First-principles data

According to PET-MAD-S 1.6 (machine-learned potential), rhombohedral ordered HgSe0.75Te0.25 in R-3m, rhombohedral has a lowest optical phonon at the zone centre (negative if imaginary) of -70.51 cm⁻¹.
At the PBEsol level, tetragonal Cd2OTe in I-42d, tetragonal (+1.5% biaxial strain in the (001) plane) shows a lowest optical phonon at the zone centre (negative if imaginary) of 40.50 cm⁻¹.
Measurements on unstrained CuAlO2 (delafossite, R-3m) find a thermal conductivity of 3.5 W/(m K) (298 K) and a thermal conductivity of 3.5 W/(m K) (298 K, bulk material). According to r²SCAN, delafossite copper aluminum oxide in R-3m, rhombohedral (+2% uniaxial strain along [0001]) has a lowest optical phonon at the zone centre (negative if imaginary) of 155.7 cm⁻¹, a mean lattice thermal conductivity at 300 K of 61.48 W/(m K), a lattice thermal conductivity across the c axis at 300 K of 56.63 W/(m K), a lattice thermal conductivity along the c axis at 300 K of 71.19 W/(m K) and a mean lattice thermal conductivity at 300 K with a single isotope of each element of 62.25 W/(m K).
At the HSE06 level, tetragonal AgInTe2 (silver indium telluride) in I-42d, tetragonal shows a lowest optical phonon at the zone centre (negative if imaginary) of 32.34 cm⁻¹.
At the HSE06 level, tetragonal Mg-Y-Sn compound MgYSn2 in P4/mmm, tetragonal (+2.25% shear strain between [001] and [110]) shows a lowest optical phonon at the zone centre (negative if imaginary) of 84.72 cm⁻¹.
At the r2SCAN+D3(BJ)-ATM level, KSr2Nb3O10 in P4/mmm shows a lowest optical phonon at the zone centre (negative if imaginary) of -43.31 cm⁻¹, a mean electronic relative permittivity of 4.153, a long-wavelength refractive index (mean over directions) of 2.038 and a birefringence (extraordinary less ordinary index) of -0.178.
At the HSE06 level, trigonal Ga2InAsSb2 in P3m1, trigonal (-4.5% biaxial strain in the (10-10) plane, other dimensions held) shows a lowest optical phonon at the zone centre (negative if imaginary) of 28.14 cm⁻¹.
At the PET-OMAD-S (machine-learned potential) level, cubic zirconium indium nitride (Zr6In2N) in Fm-3m, cubic shows a lowest optical phonon at the zone centre (negative if imaginary) of 101.5 cm⁻¹.
At the PBEsol level, manganese aluminum boride MAB phase in Cmmm, orthorhombic (-1% uniaxial strain along [100]) shows a lowest optical phonon at the zone centre (negative if imaginary) of 214.4 cm⁻¹.
According to MACE-MPA-0 (machine-learned potential), trigonal rubidium scandium cadmium bromide (RbScCdBr6) in P312, trigonal has a lowest optical phonon at the zone centre (negative if imaginary) of 30.17 cm⁻¹.
According to PET-MAD-S 1.6 (machine-learned potential), chalcopyrite silver gallium selenide has a lowest optical phonon at the zone centre (negative if imaginary) of 30.26 cm⁻¹.
According to r²SCAN, cubic ordered Sc0.75In0.25N in Pm-3m, cubic has a lowest optical phonon at the zone centre (negative if imaginary) of 167.2 cm⁻¹, a mean lattice thermal conductivity at 300 K of 20.47 W/(m K) and a mean lattice thermal conductivity at 300 K with a single isotope of each element of 20.50 W/(m K).